At the r2SCAN+U level, double perovskite Ba2MgMoO6 shows a shear modulus of elasticity of 82 GPa and a Young's modulus E of 204 GPa.
At the r2SCAN+rVV10 level, the (10-11) surface of Ba5Bi3 (space group #193) (outermost layer Bi, subsurface a half-occupied layer of Ba and Ba) shows a direction-averaged surface stress (tensile positive) of 0.0 N/m.
At the DFT-r2SCAN level, Fe4Ni3 (space group P-1) shows a shear modulus of elasticity of 62 GPa.
At the rVV10 level, AuGaTe2 (space group #1) (+1% biaxial strain in the (001) plane) shows a strain energy Es of 1.143 meV per atom and a direction-averaged in-plane stress σip (positive for tension) of 0.589 GPa.
At the DFT-r2SCAN level, Nb2NiSi2 (space group Immm) shows an incompressibility of 216 GPa.
At the r2SCAN+rVV10 with HSE06 band edges level, P-6m2 WN(0001) on P63/mmc InGaO3(0001) (remark: this method failed a lab check: a barrier's change between two metals on one substrate) shows a barrier height ΦBn of 0.17 eV and a barrier height ΦBp of 3.13 eV.
According to DFT-r2SCAN, ScPtSi3 (space group #65) has a Vzz(Sc) of 0.81 ×10²¹ V/m², an asymmetry parameter of the electric field gradient at Sc of 0.39, a Sc quadrupolar coupling magnitude of 4.32 MHz and a maximum scandium nuclear quadrupole resonance (NQR) frequency of 0.911 MHz.
At the DFT-r2SCAN level, BaPt(BO3)2 (space group #148) shows an average Bader volume of Ba of 24.6 Å^3, an average Bader volume of Pt of 12.4 Å^3, an average Bader volume of B of 1.7 Å^3 and an average Bader volume of O of 14.1 Å^3.
At the DFT-r2SCAN level, Nb3MoMn8 (space group #1) shows a second-order elastic constant C24 of 1.7 GPa, a second-order elastic constant C25 of 1.9 GPa, a second-order elastic constant C26 of 0.4 GPa, a second-order elastic constant C34 of -4.8 GPa, a second-order elastic constant C35 of -0.7 GPa and a second-order elastic constant C36 of -4.0 GPa.
At the r2SCAN's bands fitted to HSE06's (with spin-orbit coupling) level, Cd3SeS2 (space group #43) shows an input bandgap (HSE06+SOC) of 1.83 eV.
At the r2SCAN+rVV10 level, FeScGeSe5 (space group #8) shows a crystallographic density Dx of 4.51 g/cm^3, a ΔE vs. competing phases of 57 meV per atom and an E_coh of 4.13 eV atom⁻¹.
At the DFT-r2SCAN level, ErPdPb (space group #189) shows a free-carrier plasma frequency of 3.18 eV, a r.m.s. Fermi speed of 5.43 ×10⁵ m/s, a ρ·λ of 28.1 ×10⁻¹⁶ Ω m², a lowest plasma frequency ωp of 1.77 eV, a largest intraband plasma frequency of 4.90 eV and a ρλ product along the best axis of 13.0 ×10⁻¹⁶ Ω m².